DFT results

When rhombohedral InSe(0001) with a monoclinic Hf2Te(001) overlayer is calculated with r2SCAN+rVV10 with HSE06 band edges (remark: this method failed a lab check: a barrier's change between two metals on one substrate), the n-type Schottky barrier is 0.12 eV and the p-type Schottky barrier is 1.01 eV.